Computed values

Q: What does DFT-r2SCAN give for Hg3TiGeF10 (space group P21)?
A: The volume of the unit cell (Z = 2) is 507.6 Å³ and the volume per atom is 16.92 Å³.

Task: estimate the DFT-r2SCAN result for VNiSi (space group Pnma).
Answer: unit cell volume (12 atoms) 143.6 Å³

Task: estimate the AM05 result for Rb2PdF3Br (space group Amm2).
Answer: conventional cell volume 325.7 Å³ and number of formula units Z 2

Q: What does DFT-HSE06 give for monoclinic As2TeO8 (space group P21/c)?
A: The unit cell volume is 246.0 Å³ and the number of formula units Z is 2.

Task: estimate the DFT-PBEsol result for RbKO (space group R-3m).
Answer: cell volume (hexagonal axes, Z = 6) 414.3 Å³

Task: estimate the DFT-r2SCAN result for SrAg2SiTe3Se (space group P1).
Answer: conventional cell volume (Z = 1) 236.9 Å³

Q: What does DFT-r2SCAN give for tetragonal Sr2Ag2NiO2Se2 (space group I4/mmm)?
A: The unit cell volume (Z = 2) is 325.8 Å³.

Task: estimate the PET-MAD-S 1.6 (machine-learned potential) result for hexagonal La2O3 (space group P-3m1).
Answer: volume of the conventional unit cell 81.52 Å³ and number of formula units Z 1

Task: estimate the DFT-r2SCAN result for triclinic Na4CuMo3O12 (space group P-1).
Answer: unit cell volume 1130 Å³, number of atoms in the cell 80 and volume per atom 14.13 Å³

Q: What does DFT-PBEsol give for trigonal Sr3N2 (space group P-3m1)?
A: The cell volume is 121.6 Å³, the number of atoms in the cell is 5 and the volume per atom is 24.31 Å³.

Task: estimate the DFT-r2SCAN result for Cs3Ag2Cl3Br2 (space group I4/mmm).
Answer: unit cell volume 743.2 Å³, number of atoms in the cell 20 and volume per atom 37.16 Å³

Q: What does DFT-PBEsol give for rhombohedral CrTi5ZrN7 (space group R3m)?
A: The unit-cell volume (hexagonal axes) is 399.5 Å³ and the number of atoms in the cell is 42.

Task: estimate the DFT-r2SCAN result for cubic MgS2 (space group Pa-3).
Answer: unit cell volume 227.9 Å³ and number of atoms in the cell 12

Q: What does PET-OMat-S (machine-learned potential) give for trigonal Mg3Cu2Pb2P4 (space group P-3m1)?
A: The unit-cell volume is 221.1 Å³ and the number of atoms in the cell is 11.

Task: estimate the DFT-r2SCAN result for Sn(SO4)2 (space group P21/c).
Answer: cell volume 582.1 Å³, number of formula units Z 4 and volume per atom 13.23 Å³

Task: estimate the rVV10 result for monoclinic PSeCl (space group P21/m).
Answer: conventional cell volume 140.8 Å³ and number of atoms in the cell 6

Task: estimate the BEEF-vdW result for tetragonal YScNb2Ge2 (space group P4mm).
Answer: volume of the unit cell 121.7 Å³, number of atoms in the cell 6 and volume per atom 20.29 Å³

Task: estimate the r2SCAN+rVV10 result for trigonal CsMo3Cl7 (space group P-31c).
Answer: unit-cell volume 1164 Å³ and number of atoms in the cell 44

Task: estimate the DFT-PBEsol result for tetragonal PbVO3 (space group P4/mmm).
Answer: volume of the unit cell (5 atoms) 56.84 Å³

Q: What does PBEsol+D3 give for 1T-SnSSe?
A: The unit cell volume (3 atoms) is 70.41 Å³.

Task: estimate the DFT-r2SCAN result for orthorhombic ZrMnNi (space group Imma).
Answer: conventional cell volume (Z = 4) 182.9 Å³ and volume per atom 15.24 Å³

Q: What does DFT-r2SCAN give for hexagonal PtCuZn3Sn2 (space group P63/mmc)?
A: The volume of the unit cell (Z = 2) is 246.0 Å³ and the volume per atom is 17.57 Å³.

Task: estimate the r2SCAN+rVV10 result for monoclinic SrPbP2S6 (space group P21).
Answer: cell volume (20 atoms) 468.6 Å³

Q: What does rVV10 give for monoclinic Cu2VTeS3 (space group Cm)?
A: The volume of the unit cell (14 atoms) is 317.8 Å³.